With r2SCAN meta-GGA, we obtain for α-WB(105) surface a work function φ of 4.96 eV.

With r2SCAN+rVV10, we obtain for the (102) facet of Hg-Tl-Bi compound Hg2TlBi2 (space group I4/mmm, No. 139) a work function φ of 4.23 eV.